Computed values

Q: What does PBEsol give for Sc<sub>4</sub>Te<sub>3</sub>Se (Pm-3m, cubic)?
A: The conventional cell volume is 186.5 Å³ and the number of formula units Z is 1.

Task: estimate the r2SCAN result for Y<sub>6</sub>SeO<sub>12</sub> (R-3, rhombohedral).
Answer: cell volume (hexagonal axes) 751.3 Å³ and number of atoms in the cell 57

Q: What does r2SCAN give for SrAgP (P6<sub>3</sub>/mmc, hexagonal)?
A: The unit-cell volume (Z = 2) is 140.0 Å³.

Task: estimate the PET-MAD-S 1.6 (machine-learned potential) result for InP.
Answer: cell volume V (8 atoms) 205.8 Å³

Task: estimate the MACE-MPA-0 (machine-learned potential) result for WMoRh6 (P-6m2).
Answer: cell volume 114.7 Å³ and number of atoms in the cell 8

Task: estimate the PBEsol result for BaNb<sub>2</sub>O<sub>6</sub> (P-31m, trigonal).
Answer: unit cell volume 137.6 Å³ and number of formula units Z 1

Q: What does r2SCAN give for SrAl<sub>2</sub>S<sub>4</sub> (I422, tetragonal)?
A: The unit-cell volume is 330.7 Å³ and the number of formula units Z is 2.

Task: estimate the r2SCAN+rVV10 result for TlAuSe (Cmme, orthorhombic).
Answer: unit cell volume 331.9 Å³, number of atoms in the cell 12 and volume per atom 27.66 Å³

Task: estimate the r2SCAN result for GaBiSe2 (R-3m).
Answer: volume of the unit cell (hexagonal axes, 12 atoms) 316.2 Å³

Task: estimate the r2SCAN result for ordered GaSb<sub>0.75</sub>P<sub>0.25</sub> (P-43m, cubic).
Answer: unit cell volume (8 atoms) 212.2 Å³ and volume per atom 26.53 Å³

Q: What does HSE06 give for Sr<sub>2</sub>FeCuP<sub>2</sub> (P-6m2, hexagonal) (remark: not the ground state)?
A: The conventional cell volume (Z = 1) is 129.3 Å³ and the volume per atom is 21.55 Å³.

Task: estimate the LDA result for BaSrBiTaO<sub>6</sub> (Cm, monoclinic).
Answer: conventional cell volume (Z = 2) 296.2 Å³ and volume per atom 14.81 Å³

Q: What does optB88-vdW give for rocksalt SnS (Fm-3m, cubic)?
A: The unit cell volume is 205.3 Å³ and the number of formula units Z is 4.

Q: What does r2SCAN give for Y<sub>2</sub>FeAl<sub>3</sub> (R-3m, rhombohedral)?
A: The conventional cell volume (hexagonal axes) is 350.1 Å³ and the number of atoms in the cell is 18.

Task: estimate the r2SCAN result for W4C3O2 (R-3m).
Answer: unit-cell volume (hexagonal axes) 591.8 Å³, number of atoms in the cell 54 and volume per atom 10.96 Å³

Q: What does rev-vdW-DF2 give for In<sub>2</sub>PCl (P-6m2, hexagonal)?
A: The volume of the unit cell is 276.4 Å³ and the number of atoms in the cell is 8.

Task: estimate the MACE-MPA-0 (machine-learned potential) result for LaSn<sub>4</sub> (Cmcm, orthorhombic).
Answer: conventional cell volume 561.6 Å³, number of formula units Z 4 and volume per atom 28.08 Å³

Q: What does r2SCAN give for WFe<sub>4</sub>Al<sub>2</sub>Si (P4/mmm, tetragonal)?
A: The conventional cell volume (Z = 1) is 91.52 Å³.

Q: What does r2SCAN give for LiNCO (R3m, rhombohedral)?
A: The cell volume (hexagonal axes, 12 atoms) is 127.1 Å³.

Q: What does r2SCAN+rVV10 give for Y6SiTe3S2 (C2/m)?
A: The cell volume V (Z = 2) is 613.2 Å³.

Task: estimate the r2SCAN result for HoNiC<sub>2</sub> (Amm2, orthorhombic).
Answer: volume of the conventional unit cell 95.04 Å³, number of formula units Z 2 and volume per atom 11.88 Å³

Q: What does r2SCAN give for TiRh (P2/m, monoclinic)?
A: The volume of the conventional unit cell is 88.30 Å³ and the number of atoms in the cell is 6.

Task: estimate the PBE result for PbHgS<sub>2</sub> (R-3m, rhombohedral).
Answer: volume of the conventional unit cell (hexagonal axes) 291.8 Å³ and number of formula units Z 3

Task: estimate the r2SCAN result for AgNi3O2F6 (P-3m1).
Answer: unit cell volume (Z = 1) 151.7 Å³ and volume per atom 12.64 Å³